- Ba₄CoO₁₂Os₂ (space group R-3m, No. 166): DFT (r2SCAN) mean sphere-integrated spin moment per Co atom 2.65 Bohr magnetons